Computed values

When diopside (MgCaSi<sub>2</sub>O<sub>6</sub>) is calculated with DFT (r2SCAN), the BTE-calculated LTC along the a axis at 300 K using r2SCAN is 6.82 W/(m K), the lattice contribution to the thermal conductivity along b at 300 K (Boltzmann transport, r2SCAN meta-GGA) is 5.95 W/(m K), the c-axis κ<sub>lat</sub> at 300 K from first-principles Boltzmann transport (r²SCAN) is 10.27 W/(m K), the Λ at κ<sub>cum</sub>/κ<sub>L</sub> = 0.5 (r2SCAN phonon BTE, 300 K) is 22.6 nm, the average lattice thermal conductivity κ<sub>L</sub> at 300 K without isotope scattering (Boltzmann transport equation, r2SCAN) is 7.82 W/(m K) and the relative weight of four-phonon processes in the scattering of heat-conducting phonons at 300 K (r2SCAN Boltzmann transport) is 8.2 %. When it is measured, the thermal conductivity is 5.02 W/(m K) (diopside, polycrystal, 298 K) and the thermal conductivity is 5.02 W/(m K) (diopside, polycrystal, 298 K, average over crystal orientations). When MnP-type MoAs (space group Pnma) is calculated with the RPA on a reaction (on r2SCAN's orbitals), the energy released on reaction with solid S (RPA) is 1.31 eV per S atom.